monoclinic Tl2BiFeO6 (#15) | r2SCAN+U | energy of formation -1.08 eV per atom
orthorhombic BaAuSn (#62) | r2SCAN+SOC (remark: doubtful: it includes the strain energy of another functional's geometry) | energy of formation -0.76 eV per atom
cubic HfPdCu4 (#216) | HSE | energy of formation -0.33 eV per atom
hexagonal ordered Ta0.125Nb0.875N (#187) | r2SCAN+D3(BJ)+SOC | energy of formation -1.37 eV per atom
monoclinic cesium bismuth telluride (CsBi4Te6) (#12) | r2SCAN0 | energy of formation -0.44 eV per atom
hexagonal Cs2LiBi (#194) | HSE06+D3 | energy of formation -0.47 eV per atom
Hf2Zr4In3C3 (C2/c) | r²SCAN | energy of formation -0.83 eV per atom
cubic TiTaMnNi (#216) | AM05 | energy of formation -0.25 eV per atom